{"formula": "Al", "sg": "Fm-3m", "xc": "DFT-PBE", "remark": "doubtful", "longitudinal speed of sound in a polycrystal [km/s]": 6.453, "transverse speed of sound in a polycrystal [km/s]": 3.161, "elastic Debye temperature [K]": 414.8, "expt.": "longitudinal speed of sound 6.38 km/s, transverse speed of sound 3.1 km/s (273 K), Debye temperature 375 K"}
{"formula": "beta-AlCo", "xc": "optB88-vdW", "density of states within about 0.2 eV of the Fermi level [states/eV per atom]": 0.446, "mean Fermi velocity [10⁵ m/s]": 2.961, "Drude plasma energy (mean over directions) [eV]": 4.022, "resistivity times mean free path, ρλ (mean over directions) [10⁻¹⁶ Ω m²]": 16.84}
{"formula": "CoLaBaO₄", "sg": "P2₁", "xc": "r2SCAN+U", "magnetic moment [μB/atom]": 0.00}
{"formula": "Cr₂MgO₄", "sg": "Cmcm", "xc": "r2SCAN+U", "formation energy [eV/atom]": -2.52, "expt.": "Cr2MgO4 (picrochromite, Fd-3m): formation enthalpy -1783.6 kJ/mol (298.15 K)"}
{"formula": "CaF2", "sg": "P-62m", "xc": "PET-OMAD, quasi-harmonic to first order (on a structure that the potential relaxed and DFT didn't)", "mean linear thermal expansion at 300 K by a learned potential [10⁻⁶/K]": 31.2, "mean Grüneisen parameter at 300 K by a learned potential": 2.73, "thermal expansion along a at 300 K by a learned potential [10⁻⁶/K]": 20.3, "thermal expansion along b at 300 K by a learned potential [10⁻⁶/K]": 20.3, "thermal expansion along c at 300 K by a learned potential [10⁻⁶/K]": 52.9, "expt.": "CaF2 (Fm-3m): linear thermal expansion coefficient 18.9 10⁻⁶/K (300 K), linear thermal expansion coefficient 19 10⁻⁶/K (293 K); CaF2 (fluorite, Fm-3m): Grüneisen parameter 1.7"}
{"formula": "Ni6V2O11", "sg": "R-3", "xc": "r2SCAN+U", "largest atomic moment [μB]": 1.65, "magnetisation [T]": 0.00, "lead of parallel spins over the best other order [meV per magnetic atom]": -56}
{"formula": "MnCuTeO₆", "sg": "C2", "xc": "DFT-r2SCAN", "largest atomic moment [μB]": 2.43, "magnetisation [T]": 0.24}
{"formula": "Mg₂SrN₂", "sg": "P6₃/mmc", "xc": "r2SCAN+rVV10, averaged at 300 K", "mean hole mass [mₑ]": 1.28}
{"formula": "PdLaAs", "sg": "P6₃/mmc", "xc": "DFT-r2SCAN", "density [g/cm³]": 7.91, "energy above competing phases [meV/atom]": -51, "cohesive energy [eV/atom]": 5.03, "states at Fermi level [per eV per atom]": 0.12}
{"formula": "GaCuU", "sg": "P6₃/mmc", "xc": "DFT-r2SCAN", "magnetic moment [μB/atom]": 0.00}
{"formula": "RuCoNiAl3", "sg": "P4mm", "case": "on the lattice of RuIrNiAl3", "xc": "DFT-PBEsol", "mean distance to the nearest neighbour [Å]": 2.536, "mean distance from the Co site to its 14 nearest neighbours [Å]": 2.708}
{"formula": "Ta₆Si₂B", "sg": "Amm2", "xc": "DFT-PBE", "volume [Å³/atom]": 15.6}
{"formula": "Tc₃Pa₃Th₄", "sg": "P6₃mc", "xc": "DFT-r2SCAN", "magnetic moment [μB/atom]": 0.00}
{"formula": "Ca₂SbN₃", "sg": "C2/m", "xc": "DFT-r2SCAN", "computed Kane energy of the transition across the least direct gap [eV]": 2.03}
{"formula": "rock salt CsCl", "xc": "DFT (LDA)", "shear modulus (Hill average) [GPa]": 7.49, "Young's modulus (Hill average) [GPa]": 19.93, "elastic constant C11 [GPa]": 47.06, "elastic constant C12 [GPa]": 5.82, "elastic constant C44 [GPa]": 3.19, "highest zone-centre vibration of the computed cell [cm⁻¹]": 120.2, "expt.": "CsCl (Pm-3m): Young's modulus 25 GPa; CsCl (cubic, Pm-3m): shear modulus 10 GPa (polycrystal, 293 K)"}
{"formula": "CaC₂", "sg": "I4/mmm", "xc": "DFT-r2SCAN", "lowest optical phonon at the zone centre (negative if imaginary) [cm⁻¹]": 235.4}